* orthorhombic MgTa₂N₄ (P2₁2₁2₁): r2SCAN meta-GGA mass per unit volume 8.57 g/cm3, formation energy with respect to competing phases 26 meV per atom, cohesive energy Ec 6.52 eV per atom
* trigonal CsY(SeO₄)₂ (P-3m1), O-site vacancy (VO), site 2d at 1/3 2/3 0.09: r2SCAN with HSE06 band edges (remark: further charges may be stable; The perfect crystal gains by a distortion that a defect or a carrier set off in another calculation, so it is probably unstable at 0 K, and these numbers are for the undistorted form) ZPL (e⁻ capture at q = +1) 5.11 eV, Franck–Condon relaxation energy on electron trapping by the +1 charge state 1.34 eV, mean phonon energy of the q → q − 1 electron-capture transition with q = +1 68 meV, classical barrier for nonradiative electron capture in the +1 charge state 2.64 eV, luminescence band maximum for radiative capture of an electron by the defect with charge +1 3.77 eV, full width at half maximum of the emission band at 300 K for electron capture at charge +1 0.76 eV